Calculated properties

When CaLaPd4Sn2 [P-6m2] is calculated with DFT (r2SCAN) (remark: metallic, and in good metals electrons carry most of the heat), the ratio of bulk modulus to shear modulus is 2.26, the longitudinal wave speed c_L is 3.84 km/s, the transverse wave speed c_T is 2.03 km/s, the mean sound velocity v_m is 2.27 km/s, the Debye temperature is 243 K and the minimum lattice thermal conductivity κ_min is 0.57 W m⁻¹ K⁻¹.
When HfPdCu2 [Pmmn] is calculated with DFT (r2SCAN) (remark: metallic, and in good metals electrons carry most of the heat), the ratio of bulk modulus to shear modulus is 3.30, the longitudinal wave speed c_L is 4.41 km/s, the transverse wave speed c_T is 2.05 km/s, the mean sound velocity v_m is 2.31 km/s, the Debye temperature is 281 K and the minimum lattice thermal conductivity κ_min is 0.79 W m⁻¹ K⁻¹.